Task: estimate the PBE result for C1 N1 Sc2 in R3̄m.
Answer: cell volume V (hexagonal axes) 145.9 Å³ and number of atoms in the cell 12

Task: estimate the HSE06 result for calcite CaCO₃.
Answer: cell volume V (hexagonal axes) 373.4 Å³ and number of formula units Z 6

Task: estimate the PBE result for Cd2 La1 Pd1 in Cmcm.
Answer: cell volume V (Z = 4) 380.3 Å³

Q: What does r2SCAN+rVV10 give for Al1 Se6 Zr2 in P2₁/m?
A: The cell volume V is 1932 Å³ and the number of atoms in the cell is 72.

Task: estimate the r²SCAN result for MgSnTeO6 in P321.
Answer: cell volume V (27 atoms) 311.3 Å³ and volume per atom 11.53 Å³

Task: estimate the HSE06 result for Ba2 O4 Y1 in I4/mmm.
Answer: cell volume V 256.6 Å³ and number of atoms in the cell 14

Q: What does HSE06 give for Se1 Zr3 in Cmcm?
A: The cell volume V (Z = 4) is 329.4 Å³.

Q: What does PET-OMat-S (machine-learned potential) give for Au1 Ni5 Pd2 in Cmmm?
A: The cell volume V (Z = 2) is 206.8 Å³.

Task: estimate the MACE-MPA-0 (machine-learned potential) result for LiNb3O8 in C2/c.
Answer: cell volume V (48 atoms) 585.3 Å³

Task: estimate the HSE06 result for Pb2 S3 Se1 Zn2 in R3m.
Answer: cell volume V (hexagonal axes) 658.6 Å³, number of formula units Z 3 and volume per atom 27.44 Å³

Q: What does vdW-DF-C09 give for N-phase NaNbO₃?
A: The cell volume V (hexagonal axes) is 358.5 Å³, the number of formula units Z is 6 and the volume per atom is 11.95 Å³.

Task: estimate the HSE06 result for In1 K5 O2 S1 in P4/mmm.
Answer: cell volume V (Z = 1) 264.6 Å³ and volume per atom 29.39 Å³

Task: estimate the r²SCAN result for Al1 Mn1 Si1 in I4mm.
Answer: cell volume V 71.22 Å³, number of atoms in the cell 6 and volume per atom 11.87 Å³

Q: What does rigid-ion Morse (force field) give for CoZn5O6 in Cm (remark: not the ground state)?
A: The cell volume V is 280.4 Å³ and the number of formula units Z is 2.

Task: estimate the r2SCAN+SOC result for Cu4 Sc1 Y3 in P4/mmm.
Answer: cell volume V 158.1 Å³ and number of atoms in the cell 8

Task: estimate the PBEsol result for Ag1 Ga1 S4 Zn2 in Ama2.
Answer: cell volume V 646.2 Å³, number of formula units Z 4 and volume per atom 20.19 Å³